DFT results

crystal, symmetry, theory, unit cell volume (44 atoms) [Å³], volume per atom [Å³]
In3VO7, P2_1/c, r2SCAN+U, 559.7, 12.72